Calculated properties

LaMg₂Cu₉ [P6₃/mmc]; r2SCAN; ρ(300 K): 23.0 μΩ-cm
Tb₄GaSbS₉ [Aea2]; r2SCAN shifted to the HSE06 gap (remark: 4f levels left out); threshold energy for direct absorption of 1 per micrometer: 3.19 eV; calculated onset energy in excess of the band gap Eg: 0.06 eV; threshold energy for direct absorption of 10 per micrometer: 3.37 eV; direct absorption coefficient at 589 nm: 0.00 per μm; ideal PCE at 0.5 μm absorber thickness (direct transitions only): 2.9 %
MoSTe/Bi₂Te₂S bilayer; r2SCAN+rVV10 (remark: unreliable, as it has next to no gap); adhesion energy: 16.0 meV/Å^2; separation between the two sheets: 3.83 Å; interlayer dipole step: -0.268 eV
BAs(111)B/InVO₄(010) heterojunction; r2SCAN+rVV10 with HSE06 band edges; valence band lineup (film measured from the substrate): 3.32 eV; conduction band lineup (film measured from the substrate): 0.431 eV